Calculated properties

Within r2SCAN, AuPtPdNi (#99) is found to have a states at the Fermi level per eV per atom of its element (Ni 3d) of 1.04, a states at the Fermi level per eV per atom of its element (Pd 4d) of 0.52, a states at the Fermi level per eV per atom of its element (Pt 5d) of 0.53 and a states at the Fermi level per eV per atom of its element (Au 5d) of 0.15. Fe5MnTa2B2 (#127) was studied in r2SCAN, where its states at the Fermi level per eV per atom of its element (Ta 5d) equals 0.34, its states at the Fermi level per eV per atom of its element (Mn 3d) equals 0.58, its states at the Fermi level per eV per atom of its element (Fe 3d) equals 0.81 and its states at the Fermi level per eV per atom of its element (B 2p) equals 0.11. Within r2SCAN, VCuSb (I4/mmm) is found to have a states at the Fermi level per eV per atom of its element (V 3d) of 0.78, a states at the Fermi level per eV per atom of its element (Cu 3d) of 0.18, a states at the Fermi level per eV per atom of its element (Sb 5s) of 0.054 and a states at the Fermi level per eV per atom of its element (Sb 5p) of 0.38. Within r²SCAN+U, V2NbSrO8 (#164) is found to have a states at the Fermi level per eV per atom of its element (Sr 4d) of 0.011, a states at the Fermi level per eV per atom of its element (Nb 4d) of 0.56, a states at the Fermi level per eV per atom of its element (V 3d) of 0.45 and a states at the Fermi level per eV per atom of its element (O 2p) of 0.039. Pd8Pt2Te (C2/m) was studied in r2SCAN, where its states at the Fermi level per eV per atom of its element (Pd 4d) equals 0.92, its states at the Fermi level per eV per atom of its element (Pt 5d) equals 1.51, its states at the Fermi level per eV per atom of its element (Te 5s) equals 0.14 and its states at the Fermi level per eV per atom of its element (Te 5p) equals 0.39. Within r2SCAN, Zn5Ta (#65) is found to have a states at the Fermi level per eV per atom of its element (Ta 5d) of 1.08 and a states at the Fermi level per eV per atom of its element (Zn 3d) of 0.012. Within r2SCAN, Al9Pd3Mg2 (#15) is found to have a states at the Fermi level per eV per atom of its element (Pd 4d) of 0.090 and a states at the Fermi level per eV per atom of its element (Al 3p) of 0.19. Gd2Co7-type Co7Th2 was studied in r2SCAN, where its states at the Fermi level per eV per atom of its element (Th 6d) equals 0.46, its states at the Fermi level per eV per atom of its element (Th 5f) equals 0.25 and its states at the Fermi level per eV per atom of its element (Co 3d) equals 0.99. Within r2SCAN, AlCu6Hf (#25) is found to have a states at the Fermi level per eV per atom of its element (Hf 5d) of 1.02, a states at the Fermi level per eV per atom of its element (Cu 3d) of 0.098 and a states at the Fermi level per eV per atom of its element (Al 3p) of 0.24. AlMn6YGe5 (#187) was studied in r2SCAN, where its states at the Fermi level per eV per atom of its element (Y 4d) equals 0.51, its states at the Fermi level per eV per atom of its element (Mn 3d) equals 0.66, its states at the Fermi level per eV per atom of its element (Al 3p) equals 0.14, its states at the Fermi level per eV per atom of its element (Ge 4s) equals 0.022 and its states at the Fermi level per eV per atom of its element (Ge 4p) equals 0.21. Mn6MoTi5 (#71) was studied in r2SCAN, where its states at the Fermi level per eV per atom of its element (Ti 3d) equals 0.47, its states at the Fermi level per eV per atom of its element (Mo 4d) equals 0.22 and its states at the Fermi level per eV per atom of its element (Mn 3d) equals 0.83. MgY2GeC (#123) was studied in r2SCAN, where its states at the Fermi level per eV per atom of its element (Y 4d) equals 0.12, its states at the Fermi level per eV per atom of its element (Ge 4s) equals 0.003, its states at the Fermi level per eV per atom of its element (Ge 4p) equals 0.086 and its states at the Fermi level per eV per atom of its element (C 2p) equals 0.054.